Calculations on Sn3GeTe4 (R3m) with r²SCAN + SOC (remark: The undoped crystal's own electrons and holes change the coefficient by 10 μV/K or more up to 10¹⁸ per cm³ at 300 K, up to 10¹⁹ at 600 K and up to 10¹⁹ at 900 K, and the second set's often at heavier doping and lower temperature too. Those values hang on the gap, and on giving electrons and holes the same relaxation time. r2SCAN usually makes a gap too narrow. HSE06 gives these bands a gap of 0.17 eV) yield an undoped Seebeck coefficient at 300 K of 67 μV/K, an undoped Seebeck coefficient at 600 K of 95 μV/K and an undoped Seebeck coefficient at 900 K of 105 μV/K.

With r²SCAN + SOC, we obtain for BiSb₃Te₆ (R3̄m, rhombohedral) (remark: The undoped crystal's own electrons and holes change the coefficient by 10 μV/K or more up to 10¹⁸ per cm³ at 300 K, up to 10¹⁹ at 600 K and up to 10²⁰ at 900 K, and the second set's often at heavier doping and lower temperature too. Those values hang on the gap, and on giving electrons and holes the same relaxation time. r2SCAN usually makes a gap too narrow. HSE06 gives these bands a gap of 0.14 eV) an undoped Seebeck coefficient at 300 K of 88 μV/K, an undoped Seebeck coefficient at 600 K of 59 μV/K and an undoped Seebeck coefficient at 900 K of 42 μV/K.

Calculations on PbBi4Te7 (P-3m1) with r²SCAN + SOC (remark: The undoped crystal's own electrons and holes change the coefficient by 10 μV/K or more up to 10¹⁹ per cm³ at 300 K, up to 10²⁰ at 600 K and up to 10²⁰ at 900 K, and the second set's often at heavier doping and lower temperature too. Those values hang on the gap, and on giving electrons and holes the same relaxation time. r2SCAN usually makes a gap too narrow. HSE06 gives these bands a gap of 0.07 eV) yield an undoped c-axis Seebeck coefficient at 600 K of 259 μV/K.

With r²SCAN + SOC, we obtain for AgCuS (Cmcm, orthorhombic) (remark: The undoped crystal's own electrons and holes change the coefficient by 10 μV/K or more up to 10¹⁹ per cm³ at 600 K and up to 10²⁰ at 900 K, and the second set's often at heavier doping and lower temperature too. Those values, of which some even have their sign reversed, hang on the gap, and on giving electrons and holes the same relaxation time. r2SCAN usually makes a gap too narrow. HSE06 gives these bands a gap of 1.04 eV) a Sa (undoped, 300 K) of 506 μV/K, a Sa (undoped, 600 K) of 130 μV/K and a Sa (undoped, 900 K) of 22 μV/K.

Calculations on β-RuP4 (P-1) with r²SCAN + SOC (remark: The undoped crystal's own electrons and holes change the coefficient by 10 μV/K or more up to 10¹⁸ per cm³ at 900 K, and the second set's often at heavier doping and lower temperature too. Those values hang on the gap, and on giving electrons and holes the same relaxation time. r2SCAN usually makes a gap too narrow. HSE06 gives these bands a gap of 1.92 eV) yield an undoped thermopower at 900 K with ∇T along the direction of best electrical conduction of 80 μV/K, an undoped Seebeck coefficient along the second-best conducting direction at 900 K of -178 μV/K and a 900 K undoped thermopower along the axis of third-highest σ of -302 μV/K.

Calculations on PtSnTe (Pca2₁, orthorhombic) with HSE06 + SOC yield a Sa (undoped, 300 K) of 34 μV/K, a Sa (undoped, 600 K) of 17 μV/K, a Sa (undoped, 900 K) of 9 μV/K, an intrinsic Sbb(300 K) of 353 μV/K, an intrinsic Sbb(600 K) of 256 μV/K and an intrinsic Sbb(900 K) of 173 μV/K.

Calculations on Nb₂Rh₂InSb (I4̄2d, tetragonal) with HSE06 + SOC yield an undoped Seebeck coefficient at 600 K of -64 μV/K and an undoped Seebeck coefficient at 900 K of -23 μV/K.

Calculations on CuPSe (Pnma, orthorhombic) with r²SCAN + SOC (remark: The undoped crystal's own electrons and holes change the coefficient by 10 μV/K or more up to 10²¹ per cm³ at 300 K, up to 10²¹ at 600 K and up to 10²¹ at 900 K, and the second set's often at heavier doping and lower temperature too. Those values, of which some even have their sign reversed, hang on the overlap, and on giving electrons and holes the same relaxation time. r2SCAN can close a real gap) yield a Sa (undoped, 300 K) of 3 μV/K, a Sa (undoped, 600 K) of 45 μV/K, a Sa (undoped, 900 K) of 83 μV/K, an intrinsic Sbb(300 K) of -36 μV/K, an intrinsic Sbb(600 K) of -59 μV/K and an intrinsic Sbb(900 K) of -71 μV/K.

Calculations on ThAs₂ (Pnma, orthorhombic) with r²SCAN + SOC (remark: The undoped crystal's own electrons and holes change the coefficient by 10 μV/K or more up to 10²⁰ per cm³ at 300 K, up to 10²⁰ at 600 K and up to 10²⁰ at 900 K, and the second set's often at heavier doping and lower temperature too. Those values hang on the overlap, and on giving electrons and holes the same relaxation time. r2SCAN can close a real gap. HSE06 gives these bands no gap) yield an undoped Seebeck coefficient at 300 K of 19 μV/K, an undoped Seebeck coefficient at 600 K of 26 μV/K and an undoped Seebeck coefficient at 900 K of 26 μV/K.

Calculations on BaCuSi2P3 (P21/m) with HSE06 + SOC yield an undoped Seebeck coefficient at 600 K of -205 μV/K and an undoped Seebeck coefficient at 900 K of -147 μV/K.

Calculations on Bi2Te3-type In₂Te₃ with r²SCAN + SOC (remark: The undoped crystal's own electrons and holes change the coefficient by 10 μV/K or more up to 10²¹ per cm³ at 300 K, up to 10²¹ at 600 K and up to 10²¹ at 900 K, and the second set's often at heavier doping and lower temperature too. Those values hang on the overlap, and on giving electrons and holes the same relaxation time. r2SCAN can close a real gap. HSE06 gives these bands no gap) yield a Sa (undoped, 300 K) of -5 μV/K, a Sa (undoped, 600 K) of -13 μV/K, a Sa (undoped, 900 K) of -22 μV/K, an undoped c-axis Seebeck coefficient at 300 K of 13 μV/K, an undoped c-axis Seebeck coefficient at 600 K of 24 μV/K and an undoped c-axis Seebeck coefficient at 900 K of 30 μV/K.

With r²SCAN + SOC, we obtain for kesterite Cu₂ZnSiSe₄ (remark: The undoped crystal's own electrons and holes change the coefficient by 10 μV/K or more up to 10¹⁸ per cm³ at 900 K, and the second set's often at heavier doping and lower temperature too. Those values hang on the gap, and on giving electrons and holes the same relaxation time. r2SCAN usually makes a gap too narrow. HSE06 gives these bands a gap of 1.87 eV) an undoped Seebeck coefficient at 600 K of -663 μV/K and an undoped Seebeck coefficient at 900 K of -442 μV/K.

With r²SCAN + SOC, we obtain for 3R-ZrCl₂ (remark: The undoped crystal's own electrons and holes change the coefficient by 10 μV/K or more up to 10¹⁸ per cm³ at 900 K, and the second set's often at heavier doping and lower temperature too. Those values hang on the gap, and on giving electrons and holes the same relaxation time. r2SCAN usually makes a gap too narrow. HSE06 gives these bands a gap of 1.36 eV) a Sa (undoped, 600 K) of 321 μV/K, a Sa (undoped, 900 K) of 234 μV/K, an undoped c-axis Seebeck coefficient at 600 K of -1038 μV/K and an undoped c-axis Seebeck coefficient at 900 K of -734 μV/K.

Calculations on Ru₂Ge₃ (P4̄c2, tetragonal) with HSE06 + SOC yield a Sa (undoped, 600 K) of 361 μV/K, a Sa (undoped, 900 K) of 232 μV/K, an undoped c-axis Seebeck coefficient at 600 K of 627 μV/K and an undoped c-axis Seebeck coefficient at 900 K of 414 μV/K.

Calculations on HgCd₂Te₃ (Cc, monoclinic) with r²SCAN + SOC (remark: The undoped crystal's own electrons and holes change the coefficient by 10 μV/K or more up to 10¹⁸ per cm³ at 600 K and up to 10¹⁹ at 900 K, and the second set's often at heavier doping and lower temperature too. Those values, of which some even have their sign reversed, hang on the gap, and on giving electrons and holes the same relaxation time. r2SCAN usually makes a gap too narrow. HSE06 gives these bands a gap of 0.72 eV) yield a 300 K undoped thermopower along the axis of third-highest σ of -508 μV/K, a 600 K undoped thermopower along the axis of third-highest σ of -247 μV/K and a 900 K undoped thermopower along the axis of third-highest σ of -164 μV/K.

Calculations on SrCaZnSbAs (Cmc2₁, orthorhombic) with HSE06 + SOC yield a Sa (undoped, 600 K) of -274 μV/K, a Sa (undoped, 900 K) of -235 μV/K, an intrinsic Sbb(600 K) of 313 μV/K, an intrinsic Sbb(900 K) of 247 μV/K, an undoped c-axis Seebeck coefficient at 600 K of 291 μV/K and an undoped c-axis Seebeck coefficient at 900 K of 195 μV/K.

Calculations on fibrous red P (P-1) with r²SCAN + SOC yield an undoped Seebeck coefficient at 900 K of 50 μV/K.

With HSE06 + SOC, we obtain for Ba₅BiSbO₂ (P4/mmm, tetragonal) an undoped Seebeck coefficient at 300 K of -49 μV/K, an undoped Seebeck coefficient at 600 K of -42 μV/K and an undoped Seebeck coefficient at 900 K of -54 μV/K.

With r²SCAN + SOC, we obtain for NdPdBi (F4̄3m, cubic) (remark: The undoped crystal's own electrons and holes change the coefficient by 10 μV/K or more up to 10¹⁹ per cm³ at 300 K, up to 10¹⁹ at 600 K and up to 10²⁰ at 900 K, and the second set's often at heavier doping and lower temperature too. Those values, of which some even have their sign reversed, hang on the gap, and on giving electrons and holes the same relaxation time. In the DFT code and without spin-orbit coupling, HSE06 gives these bands a gap of 0.35 eV) an undoped Seebeck coefficient at 300 K of 40 μV/K, an undoped Seebeck coefficient at 600 K of -4 μV/K and an undoped Seebeck coefficient at 900 K of -22 μV/K.

With r²SCAN + SOC, we obtain for NbIrGe (Pnma, orthorhombic) (remark: The undoped crystal's own electrons and holes change the coefficient by 10 μV/K or more up to 10²¹ per cm³ at 300 K, up to 10²¹ at 600 K and up to 10²¹ at 900 K, and the second set's often at heavier doping and lower temperature too. Those values, of which some even have their sign reversed, hang on the overlap, and on giving electrons and holes the same relaxation time) an undoped Seebeck coefficient at 300 K of 1 μV/K, an undoped Seebeck coefficient at 600 K of -1 μV/K and an undoped Seebeck coefficient at 900 K of -3 μV/K.

With HSE06 + SOC, we obtain for Ca₃Cu₂Zn₂P₄ (P3̄m1, trigonal) an undoped Seebeck coefficient at 600 K of 253 μV/K and an undoped Seebeck coefficient at 900 K of 168 μV/K.

With r²SCAN + SOC, we obtain for As₂Se₂S (R3̄m, rhombohedral) (remark: The undoped crystal's own electrons and holes change the coefficient by 10 μV/K or more up to 10¹⁸ per cm³ at 600 K and up to 10¹⁹ at 900 K, and the second set's often at heavier doping and lower temperature too. Those values hang on the gap, and on giving electrons and holes the same relaxation time. r2SCAN usually makes a gap too narrow. HSE06 gives these bands a gap of 0.80 eV) an undoped Seebeck coefficient at 300 K of -330 μV/K, an undoped Seebeck coefficient at 600 K of -101 μV/K and an undoped Seebeck coefficient at 900 K of -61 μV/K.

Calculations on Cu₂HgGeSe₂S₂ (C2, monoclinic) with r²SCAN + SOC (remark: The undoped crystal's own electrons and holes change the coefficient by 10 μV/K or more up to 10¹⁹ per cm³ at 300 K, up to 10²⁰ at 600 K and up to 10²⁰ at 900 K, and the second set's often at heavier doping and lower temperature too. Those values, of which some even have their sign reversed, hang on the gap, and on giving electrons and holes the same relaxation time. r2SCAN usually makes a gap too narrow. HSE06 gives these bands a gap of 0.74 eV) yield an undoped thermopower at 300 K with ∇T along the direction of best electrical conduction of -73 μV/K, an undoped thermopower at 600 K with ∇T along the direction of best electrical conduction of -52 μV/K, an undoped thermopower at 900 K with ∇T along the direction of best electrical conduction of -54 μV/K, an undoped Seebeck coefficient along the second-best conducting direction at 300 K of -99 μV/K, an undoped Seebeck coefficient along the second-best conducting direction at 600 K of -67 μV/K and an undoped Seebeck coefficient along the second-best conducting direction at 900 K of -66 μV/K.